According to r²SCAN, Mn2SiN3 in Cmc21 has an E_f of -0.8 eV/atom.

At the r²SCAN level, MgIn2N2 in R-3m shows an E_f of -0.3 eV/atom.

At the r2SCAN+rVV10 level, C6H12N2O3 in No. 2 shows an E_f of -0.4 eV/atom.

At the r2SCAN+SOC level, AuI4Li2Na in No. 121 shows an E_f of -1.1 eV/atom.